First-principles data

According to r²SCAN, O9P2Ti2 in No. 12 (at 600 K) has a median velocity of phonons carrying heat along the best-conducting direction of 2.9 km s⁻¹ and a median τ of heat-carrying phonons along the κ_max direction of 0.94 ps.